Simulation summary

formula	symmetry	theory	result
boron nitride	Fmm2	vdW-DF-cx	volume of the unit cell 69.41 Å³; number of formula units Z 4
perovskite lanthanum scandate	-	CHGNet 0.3.0 (machine-learned potential)	unit-cell volume (20 atoms) 271.8 Å³
ZrIrGe	Pnma	PBE	unit-cell volume 204.2 Å³; number of atoms in the cell 12
MgY4Ga3	P4/mmm	PET-OMat-S (machine-learned potential)	volume of the unit cell 189.5 Å³; number of atoms in the cell 8